DFT results

| Crystal | Space group | System | Functional | Remark | Result | lab value |
|---|---|---|---|---|---|---|
| La5Ag | P4/mmm, #123 | - | r²SCAN | metallic, and in good metals electrons carry most of the heat | B/G ratio 1.83; longitudinal sound velocity 2.87 km/s; transverse speed of sound 1.62 km/s; vm 1.80 km/s; Debye temperature 164 K; minimal lattice thermal conductivity (k_min) 0.32 W/(m K) | - |
| TaMo | Cmmm | - | r²SCAN | - | G-modulus 94 GPa; Young's modulus E 250 GPa | - |
| Ca3Mg4Sn4 | Immm, #71 | - | r²SCAN | - | reflectance at 450 nm 61 %; reflectance at 550 nm 60 %; reflectance at 633 nm 55 %; reflectance at 650 nm 54 % | - |
| Ba2Pd6InSn | C2/m, #12 | - | r²SCAN | - | ε2^inter(3 eV) 8.9; ε2^inter(5 eV) 3.8 | - |
| Fe3Co4Ge | P4/mmm, #123 | - | r²SCAN | - | d ln μ/d ln V of the magnetic moment μ 0.37; hydrostatic bulk modulus 200 GPa | - |
| KCrH2F6 | C2/c | - | r²SCAN+U | - | formation energy relative to the convex hull 38 meV atom⁻¹; ρ 2.64 g/cm³ | - |
| Cs2PdBrCl5 | I4mm | - | r²SCAN+rVV10 | - | effective hole mass parallel to the ab plane 2.6 m_0; mh* (∥ c) 1.4 m_0 | - |
| ZrPdAuIn | F-43m | - | HSE | - | calculated energy band gap 0.00 eV | - |
| Co3Ga2Ge | Cmmm, #65 | - | r²SCAN+SOC | - | spin magnetisation 0.31 T | - |
| Mg7Au2 | P-3m1, #164 | - | r²SCAN | - | density of states at the Fermi level 0.28 per eV per atom | - |
| Mg2NiIr5B2 | P4/mbm, #127 | - | r²SCAN | - | absolute value of the nuclear quadrupole coupling constant of nickel 14.1 MHz; highest Ni NQR frequency 7.13 MHz; EFG Vzz (B) 0.40 ×10²¹ V/m²; boron electric field gradient (EFG) asymmetry parameter 0.04; absolute value of the nuclear quadrupole coupling constant of boron 0.389 MHz; highest B NQR frequency 0.195 MHz | - |
| Sc3NiCu2Zn3 | P-62m | - | r²SCAN | - | mean atoms-in-molecules (AIM) charge on Sc 1.55 e; mean atoms-in-molecules (AIM) charge on Ni -0.92 e; mean atoms-in-molecules (AIM) charge on Cu -1.27 e; mean atoms-in-molecules (AIM) charge on Zn -0.40 e | - |
| ferroelectric orthorhombic HfO2 | - | (Si_Hf–Ta_Hf) defect complex | r²SCAN | the host may rearrange around Si_Hf–Ta_Hf(+3) | (3+/2+) triple donor level above the valence band -0.28 eV | - |
| PaS2Cl | Cmcm, #63 | - | r²SCAN+rVV10 shifted to the HSE06 gap | - | calculated optical absorption onset relative to Eg 0.22 eV; ideal solar cell efficiency for a 0.5 μm thick absorber with direct absorption only 26.4 % | - |
| antifluorite Li2Te | - | - | r²SCAN | - | frequency of the most intense IR-active phonon 251 1/cm; IR intensity of the most intense mode 915 km/mol; total infrared absorption intensity 915 km/mol; maximum polar-mode LO frequency ωLO 334 1/cm | - |
| Cs2B6H6 | Fm-3m, #225 | - | r²SCAN | - | phonon free energy Fph(50 K) 157 meV atom⁻¹; phonon free energy Fph(100 K) 154 meV atom⁻¹; phonon free energy Fph(200 K) 144 meV atom⁻¹; phonon free energy Fph(298 K) 130 meV atom⁻¹; phonon free energy Fph(600 K) 62 meV atom⁻¹; phonon free energy Fph(1000 K) -70 meV atom⁻¹ | - |
| rock-salt CaO | Fm-3m | -2% biaxial strain in the (110) plane | PBEsol0 | - | calculated minimum direct band gap 6.272 eV; energy difference ΔE with respect to the unstrained lattice 9.414 meV atom⁻¹; average in-plane stress (tensile positive) -5.591 GPa | unstrained CaO (NaCl type, Fm-3m): smallest direct gap = 6.88 eV (single crystal, 2 K, direct gap at X point) |
| Ga5P2As2Sb | R3m, #160 | under 1.5 GPa pressure | r²SCAN | - | lowest Γ-point phonon frequency excluding acoustic modes (imaginary reported as negative) 40.52 1/cm | - |
| VIr2Pd | Ama2, #40 | - | r²SCAN | - | ε′(633 nm) 9.6; imaginary part of the relative permittivity at 633 nm 50 | - |
| NdMnO3 | Pnma | at 600 K | r²SCAN+U | - | κL ∥ a (within one 100 nm grain) 2.4 W/(m K); lattice thermal conductivity along the b axis within a single 100 nm grain 3.5 W/(m K); lattice thermal conductivity along the c axis within a single 100 nm grain 2.6 W/(m K) | - |
| AgTaO2(SeO3) | Pbcm, #57 | - | r²SCAN | - | EFG Vzz (Ag) 6.77 ×10²¹ V/m²; silver electric field gradient (EFG) asymmetry parameter 0.70; EFG Vzz (Ta) -22.5 ×10²¹ V/m²; tantalum electric field gradient (EFG) asymmetry parameter 0.14; absolute value of the nuclear quadrupole coupling constant of tantalum 1723 MHz; highest Ta NQR frequency 369 MHz | - |
| InNbO4 | Cmcm, #63 | - | HSE | - | calculated energy band gap 4.91 eV | - |
| pseudowollastonite (CaSiO3) | C2/c, #15 | Dy_Ca defect, 4e site at (0, 0.0, 0.25), most favorable growth conditions for the defect | r²SCAN with HSE06 band edges | - | ΔEf(q = +1) with the Fermi energy at the VBM -4.21 eV; ΔEf(q = -1) with the Fermi energy at the VBM 7.85 eV | - |
| BaAu11Sn | C2/m | - | r²SCAN | - | calculated energy band gap 0.00 eV | - |